Computed values

formula & symmetry & theory & result \\
\hline
RbNp2Cl8 & P-1 & r2SCAN+U & average Bader volume of Rb 27.5 Å^3; average Bader volume of Np 19.0 Å^3; average Bader volume of Cl 28.4 Å^3 \\
CsLiTeBr6 & P312 & r2SCAN shifted to the HSE06 gap + SOC & n(0) 2.07; optical permittivity ε_opt 4.28; refractive index at 589 nm 2.26; static electronic birefringence 0.037; birefringence (λ = 589 nm) 0.067; Abbe coefficient 5.8 \\
Ta12InGa3SnC8 & P3m1 & DFT-r2SCAN & bulk modulus B0 209 GPa \\
Ag3OF2 & Pnma & DFT-r2SCAN & Ag 4d orbital occupancy per atom 9.7; centre of gravity of the occupied Ag 4d states with respect to the Fermi energy -2.56 eV; O 2p orbital occupancy per atom 5.0; centre of gravity of the occupied O 2p states with respect to the Fermi energy -3.48 eV; F 2p orbital occupancy per atom 5.7; centre of gravity of the occupied F 2p states with respect to the Fermi energy -4.40 eV \\